HSE06 hybrid DFT gives the Al–Hf complex (Al_Zr–Hf_Zr) in baddeleyite (zirconia) (remark: the host may rearrange around Al_Zr–Hf_Zr(+1); the host may rearrange around Al_Zr(+1)) an Eb for (Al_Zr-Hf_Zr)^+1 formed from Al_Zr^+1 + Hf_Zr^0 (energy released on pairing) of 0.01 eV. PBE0 gives the W–Y complex (W_Hf–Y_Hf) in m-hafnium oxide an Eb for (W_Hf-Y_Hf)^+1 formed from W_Hf^+2 + Y_Hf^-1 (energy released on pairing) of 0.61 eV, an Eb for (W_Hf-Y_Hf)^0 formed from W_Hf^+1 + Y_Hf^-1 (energy released on pairing) of 0.35 eV, an Eb for (W_Hf-Y_Hf)^-1 formed from W_Hf^0 + Y_Hf^-1 (energy released on pairing) of 0.10 eV and an Eb for (W_Hf-Y_Hf)^-2 formed from W_Hf^-1 + Y_Hf^-1 (energy released on pairing) of -0.15 eV. HSE06 hybrid DFT gives the C–vacancy complex (C_N–V_N) in wurtzite gallium nitride (remark: the host may rearrange around C_N(+3)) an Eb for Fermi level at the valence band maximum (energy released on pairing) of 0.47 eV. HSE06 hybrid DFT gives a vacancy of Ge next to a vacancy of O in α-quartz GeO2 (P3121) (remark: v_Ge–v_O can rearrange into a lower defect; v_Ge can rearrange into a lower defect) an Eb for Fermi level at the host's own trapped hole's level (energy released on pairing) of 0.89 eV. HSE06 hybrid DFT predicts that the Be–vacancy complex (Be_B–V_N) in h-boron nitride (P63/mmc, hexagonal) has an Eb for (Be_B-V_N)^+2 formed from Be_B^0 + V_N^+1 + h⁺ (energy released on pairing) of 2.45 eV, an Eb for (Be_B-V_N)^0 formed from Be_B^-1 + V_N^+1 (energy released on pairing) of 2.98 eV, an Eb for (Be_B-V_N)^-1 formed from Be_B^-1 + V_N^0 (energy released on pairing) of 1.90 eV and an Eb for (Be_B-V_N)^-2 formed from Be_B^-1 + V_N^-1 (energy released on pairing) of 0.66 eV. HSE06 hybrid DFT gives the W–Y complex (W_Hf–Y_Zr) in HZO (Pc, monoclinic) (long-range-ordered alloy) (remark: some electrons of W_Hf–Y_Zr(-7) may be the host's own; W_Hf–Y_Zr(-7) may not be converged; some electrons of W_Hf(-6) may be the host's own; W_Hf(-6) may not be converged; the host may rearrange around W_Hf(-6)) an Eb for Fermi level at the conduction band minimum (energy released on pairing) of -0.37 eV. PBE0 predicts that As on Si's site next to Mg on Si's site in α-quartz SiO2 (P3221) (remark: As_Si–Mg_Si(-3) has rearranged away from the named sites; the host may rearrange around As_Si–Mg_Si(-3); As_Si–Mg_Si(-3) may not be converged) has an Eb for (As_Si-Mg_Si)^-3 formed from As_Si^-1 + Mg_Si^-2 (energy released on pairing) of -1.46 eV. HSE06 hybrid DFT predicts that the B–Ti complex (B_Mg–Ti_Mg) in magnesium oxide (Fm-3m, cubic) (remark: B_Mg–Ti_Mg can rearrange into a lower defect) has an Eb for (B_Mg-Ti_Mg)^+3 formed from B_Mg^+1 + Ti_Mg^+2 (energy released on pairing) of 0.08 eV, an Eb for (B_Mg-Ti_Mg)^+2 formed from B_Mg^+1 + Ti_Mg^+1 (energy released on pairing) of 0.12 eV, an Eb for (B_Mg-Ti_Mg)^+1 formed from B_Mg^+1 + Ti_Mg^0 (energy released on pairing) of 0.19 eV, an Eb for (B_Mg-Ti_Mg)^0 formed from B_Mg^0 + Ti_Mg^0 (energy released on pairing) of 0.16 eV and an Eb for (B_Mg-Ti_Mg)^-1 formed from B_Mg^-1 + Ti_Mg^0 (energy released on pairing) of 0.60 eV. r2SCAN meta-GGA predicts that the vacancy–H complex (V_Al–H_i) in alpha-alumina (R-3c, rhombohedral) (remark: the host may rearrange around v_Al–H_i(-4); v_Al–H_i(-4) may not be converged; v_Al can rearrange into a lower defect) has an Eb for (V_Al-H_i)^-4 formed from V_Al^-3 + H_i^-1 (energy released on pairing) of -0.74 eV. HSE06 hybrid DFT predicts that the F–Si complex (F_O–Si_Y) in cubic yttrium oxide has an Eb for Fermi level at the host's own trapped hole's level (energy released on pairing) of 0.12 eV, an Eb for Fermi level in the middle of the gap (energy released on pairing) of 0.34 eV and an Eb for neutral defects (energy released on pairing) of 1.80 eV. HSE06 hybrid DFT predicts that the Al–F complex (Al_Si–F_O) in sinoite (disilicon dinitride oxide) (remark: the host may rearrange around F_O(0)) has an Eb for neutral defects (energy released on pairing) of 5.30 eV. r2SCAN meta-GGA predicts that the Be–vacancy complex (Be_Al–V_Al) in wurtzite aluminum nitride (remark: Be_Al–v_Al(-4) may not be converged; Be_Al–v_Al can rearrange into a lower defect; v_Al can rearrange into a lower defect) has an Eb for (Be_Al-V_Al)^-4 formed from Be_Al^-1 + V_Al^-3 (energy released on pairing) of -1.45 eV. HSE06 hybrid DFT predicts that Nb on Ti's site next to a vacancy of O in rutile TiO2 (P42/mnm) (remark: sensitive to the host's soft mode) has an Eb for Fermi level at the host's own trapped electron's level (energy released on pairing) of -0.31 eV and an Eb for neutral defects (energy released on pairing) of -0.31 eV. HSE06 hybrid DFT gives the Ge–H complex (Ge_Si–H_i) in β-silicon nitride (remark: some electrons of Ge_Si–H_i(-3) may be the host's own) an Eb for Fermi level at the conduction band minimum (energy released on pairing) of -0.86 eV. PBE0 predicts that the C–Mg complex (C_O–Mg_In) in bixbyite indium oxide (Ia-3, cubic) (remark: C_O–Mg_In(+3) has rearranged away from the named sites; the host may rearrange around C_O(+4)) has an Eb for (C_O-Mg_In)^+3 formed from C_O^+4 + Mg_In^-1 (energy released on pairing) of 2.26 eV. HSE06 hybrid DFT predicts that the Bi–O complex (Bi_Ge–O_i) in diamond-cubic germanium (remark: the host may rearrange around Bi_Ge–O_i(-1)) has an Eb for Fermi level at the conduction band minimum (energy released on pairing) of 0.00 eV.